DFT results

Formula  Symmetry  Case  Functional  Remark  Result
monoclinic ZrO2  P21/c  Sr on Zr's site next to Y on Zr's site  r2SCAN  the host may rearrange around Sr_Zr–Y_Zr(-1); the host may rearrange around Sr_Zr(0)  binding energy (Sr_Zr× + Y_Zr′ -> (Sr_Zr–Y_Zr)′, > 0 is attractive) 0.48 eV
HfSiO4  I41/amd  lanthanum–hydrogen complex (La_Hf–H_i)  HSE06  -  binding energy (p-type limit, E_F = E_v, > 0 is attractive) 0.13 eV; binding energy (E_F = E_v + E_g/2, > 0 is attractive) 0.51 eV; binding energy (n-type limit, E_F = E_c, > 0 is attractive) -0.07 eV; binding energy (neutral defects, > 0 is attractive) 6.09 eV
InGaZnO4  P2/m  Mg on Zn's site next to a vacancy of O, an ordered alloy  HSE06  -  binding energy (Mg_Zn× + V_O•• -> (Mg_Zn–V_O)••, > 0 is attractive) -0.38 eV; binding energy (Mg_Zn× + V_O× -> (Mg_Zn–V_O)×, > 0 is attractive) -0.42 eV
α-Al2O3  R-3c  Hf on Al's site next to N on O's site  r2SCAN  Hf_Al–N_O(+4) may not be converged  binding energy (Hf_Al• + N_O••• -> (Hf_Al–N_O)••••, > 0 is attractive) -1.25 eV
cubic In2O3  -  magnesium–magnesium complex (Mg_In–Mg_In)  PBE0  the host may rearrange around Mg_In–Mg_In(+1); the host may rearrange around Mg_In(+1)  binding energy (Mg_In× + Mg_In• -> (Mg_In–Mg_In)•, > 0 is attractive) 1.49 eV
zinc-blende Si0.5Ge0.5  -  gallium–antimony complex (Ga_Si–Sb_Si), an ordered alloy  HSE06  -  binding energy (Ga_Si′ + Sb_Si• -> (Ga_Si–Sb_Si)×, > 0 is attractive) 0.29 eV
monoclinic Ga2O3  -  nitrogen–vacancy complex (N_O–V_Ga)  r2SCAN  N_O–v_Ga can rearrange into a lower defect; v_Ga(+1) can rearrange into a lower defect; the host may rearrange around v_Ga(+1); v_Ga can rearrange into a lower defect  binding energy (N_O••• + V_Ga• -> (N_O–V_Ga)••••, > 0 is attractive) 6.73 eV; binding energy (N_O•• + V_Ga• -> (N_O–V_Ga)•••, > 0 is attractive) 5.82 eV
m-HfO2  -  sulfur–zirconium complex (S_O–Zr_Hf)  r2SCAN  S_O–Zr_Hf(+6) has rearranged away from the named sites; S_O–Zr_Hf(+6) may not be converged; the host may rearrange around S_O(+6); S_O(+6) may not be converged  binding energy (S_O•••••• + Zr_Hf× -> (S_O–Zr_Hf)••••••, > 0 is attractive) -0.13 eV
4H-SiC  P63mc  phosphorus–carbon complex (P_C–C_i)  HSE06  P_C–C_i(+3) has rearranged away from the named sites  binding energy (P_C• + C_i•• -> (P_C–C_i)•••, > 0 is attractive) -0.78 eV
ordered Hf0.5Zr0.5O2  Pc  tantalum–yttrium complex (Ta_Hf–Y_Hf), an ordered alloy  PBE0  some electrons of Ta_Hf–Y_Hf(-5) may be the host's own; Ta_Hf–Y_Hf(-5) may not be converged; some electrons of Ta_Hf(-4) may be the host's own  binding energy (Ta_Hf′′′′ + Y_Hf′ -> (Ta_Hf–Y_Hf)′′′′′, > 0 is attractive) -0.37 eV
Si-I  -  phosphorus–antimony complex (P_Si–Sb_Si)  r2SCAN  -  binding energy (P_Si• + Sb_Si• -> (P_Si–Sb_Si)••, > 0 is attractive) -0.56 eV
anatase TiO2  I41/amd  F on O's site next to Mg on Ti's site  HSE06  -  binding energy (F_O• + Mg_Ti′′ -> (F_O–Mg_Ti)′, > 0 is attractive) 0.51 eV